rhombohedral HfFe2BaO6 (space group R32) by PET-OMat-S (machine-learned potential) -> unit-cell volume (hexagonal axes) 374.2 Å³, number of formula units Z 3, volume per atom 12.47 Å³
SrCuZnF7 (space group P42/mmc) by r²SCAN -> unit-cell volume (20 atoms) 245.6 Å³